Compound & Space group & Functional & Result \\
\hline
UZr$_{3}$N$_{4}$ & P2/c, #13 & r2SCAN meta-GGA & E$_{hull}$ 38 meV atom⁻¹; E$_{coh}$ 7.04 eV/atom; electronic DOS g(E$_{F}$) 0.51 per eV per atom; γ$_{band}$ 9.68 mJ/(mol K²); theoretical density 9.30 g cm⁻³; formation energy per atom including spin-orbit coupling -1.846 eV/atom \\
MnFe$_{3}$B$_{4}$ & Pm, #6 & r2SCAN meta-GGA & E$_{hull}$ 22 meV atom⁻¹; E$_{coh}$ 5.55 eV/atom; electronic DOS g(E$_{F}$) 0.46 per eV per atom; γ$_{band}$ 8.72 mJ/(mol K²); theoretical density 6.69 g cm⁻³ \\
In3SnBi & C2/m & r2SCAN+rVV10 & E$_{hull}$ 55 meV atom⁻¹; E$_{coh}$ 2.75 eV/atom; electronic DOS g(E$_{F}$) 0.45 per eV per atom; γ$_{band}$ 5.35 mJ/(mol K²); theoretical density 7.94 g cm⁻³; formation energy per atom including spin-orbit coupling 0.036 eV/atom \\
Sr$_{8}$Rh$_{3}$RuO$_{16}$ & I-4, #82 & r2SCAN meta-GGA & E$_{hull}$ 0.0 meV atom⁻¹; E$_{coh}$ 5.21 eV/atom; electronic DOS g(E$_{F}$) 0.25 per eV per atom; γ$_{band}$ 16.8 mJ/(mol K²); theoretical density 5.91 g cm⁻³ \\
Rh$_{4}$Zn$_{3}$Ge & P4/mmm, #123 & r2SCAN meta-GGA & E$_{hull}$ 11 meV atom⁻¹; E$_{coh}$ 4.31 eV/atom; electronic DOS g(E$_{F}$) 0.28 per eV per atom; γ$_{band}$ 5.20 mJ/(mol K²); theoretical density 10.61 g cm⁻³ \\
Ta$_{6}$Mo$_{5}$Sb & Immm, #71 & r2SCAN meta-GGA & E$_{hull}$ 44 meV atom⁻¹; E$_{coh}$ 6.69 eV/atom; electronic DOS g(E$_{F}$) 0.46 per eV per atom; γ$_{band}$ 13.0 mJ/(mol K²); theoretical density 13.64 g cm⁻³; formation energy per atom including spin-orbit coupling -0.164 eV/atom \\
LaScMg2Ag4 & R-3m & r2SCAN meta-GGA & E$_{hull}$ 25 meV atom⁻¹; E$_{coh}$ 3.10 eV/atom; electronic DOS g(E$_{F}$) 0.78 per eV per atom; γ$_{band}$ 14.64 mJ/(mol K²); theoretical density 6.41 g cm⁻³ \\
Mg$_{11}$Ni$_{4}$Sn$_{9}$ & Cmmm, #65 & r2SCAN meta-GGA & E$_{hull}$ 103 meV atom⁻¹; E$_{coh}$ 2.93 eV/atom; electronic DOS g(E$_{F}$) 0.38 per eV per atom; γ$_{band}$ 21.6 mJ/(mol K²); theoretical density 5.35 g cm⁻³; formation energy per atom including spin-orbit coupling -0.148 eV/atom \\
LaCrN$_{2}$H & P4/mmm, #123 & r2SCAN meta-GGA & E$_{hull}$ 90 meV atom⁻¹; E$_{coh}$ 4.82 eV/atom; electronic DOS g(E$_{F}$) 0.21 per eV per atom; γ$_{band}$ 2.50 mJ/(mol K²); theoretical density 6.71 g cm⁻³ \\
Ti$_{8}$S$_{3}$ & C2/m, #12 & r2SCAN meta-GGA & E$_{hull}$ 9 meV atom⁻¹; E$_{coh}$ 5.20 eV/atom; electronic DOS g(E$_{F}$) 0.74 per eV per atom; γ$_{band}$ 19.2 mJ/(mol K²); theoretical density 4.77 g cm⁻³ \\
La$_{11}$Pd$_{4}$Zn$_{9}$ & Cmmm, #65 & r2SCAN meta-GGA & E$_{hull}$ 18 meV atom⁻¹; E$_{coh}$ 3.54 eV/atom; electronic DOS g(E$_{F}$) 0.76 per eV per atom; γ$_{band}$ 43.0 mJ/(mol K²); theoretical density 7.04 g cm⁻³ \\
BaSr$_{6}$Ca$_{3}$ & P-1, #2 & r2SCAN meta-GGA & E$_{hull}$ 28 meV atom⁻¹; E$_{coh}$ 1.89 eV/atom; electronic DOS g(E$_{F}$) 0.99 per eV per atom; γ$_{band}$ 23.4 mJ/(mol K²); theoretical density 2.43 g cm⁻³ \\
BaLaIr & R-3m & r2SCAN+rVV10 & E$_{hull}$ 109 meV atom⁻¹; E$_{coh}$ 5.08 eV/atom; electronic DOS g(E$_{F}$) 0.52 per eV per atom; γ$_{band}$ 3.69 mJ/(mol K²); theoretical density 6.87 g cm⁻³; formation energy per atom including spin-orbit coupling -0.359 eV/atom \\
Ti$_{2}$Mo$_{4}$Ga$_{3}$C$_{3}$ & C2/c, #15 & r2SCAN meta-GGA & E$_{hull}$ 53 meV atom⁻¹; E$_{coh}$ 5.69 eV/atom; electronic DOS g(E$_{F}$) 0.44 per eV per atom; γ$_{band}$ 12.5 mJ/(mol K²); theoretical density 7.56 g cm⁻³ \\
Ac$_{4}$Tc$_{6}$O$_{19}$ & I23, #197 & r2SCAN meta-GGA & E$_{hull}$ 0.0 meV atom⁻¹; E$_{coh}$ 6.13 eV/atom; electronic DOS g(E$_{F}$) 0.17 per eV per atom; γ$_{band}$ 11.3 mJ/(mol K²); theoretical density 7.74 g cm⁻³; formation energy per atom including spin-orbit coupling -2.484 eV/atom \\
EuYbSn & P6$_{3}$/mmc, #194 & r2SCAN meta-GGA & E$_{hull}$ 0.0 meV atom⁻¹; E$_{coh}$ 3.23 eV/atom; electronic DOS g(E$_{F}$) 0.98 per eV per atom; γ$_{band}$ 6.93 mJ/(mol K²); theoretical density 8.15 g cm⁻³; formation energy per atom including spin-orbit coupling -0.741 eV/atom \\